Calculated properties

crystal & space group & method & ΔH$_f$ [eV/atom] \\
\hline
MgPdC & Pmmn, #59 & r2SCAN meta-GGA & -0.13 \\
Sc$_{12}$Ni$_6$Ge & Im-3, #204 & r2SCAN meta-GGA & -0.41 \\
Cu16RuSi7O24 & P1 & B3LYP & -1.59 \\
Li$_2$SiTeO$_6$ & R3, #146 & RPA@r²SCAN & -2.10 \\
K$_2$MgCoH$_6$ & P-3m1, #164 & MACE-MPA-0 (machine-learned potential) & -0.27 \\
BaNiO2 & No. 63 & r²SCAN+U & -2.01 \\
Sr$_3$Co$_4$Sn$_4$ & I-43m, #217 & r2SCAN meta-GGA & -0.24 \\
Mo$_3$CrFe$_6$Ge$_2$ & P3m1, #156 & r2SCAN meta-GGA & 0.01 \\
EuNiIO$_6$ & P312, #149 & r2SCAN meta-GGA & -1.42 \\
AuSn$_3$Se$_4$ & I4/mmm, #139 & r²SCAN+rVV10 & -0.29 \\
CaLaPt$_2$In$_4$ & Amm2, #38 & r2SCAN meta-GGA & -0.86 \\
B2 caesium auride & - & r2SCAN meta-GGA & -0.36 \\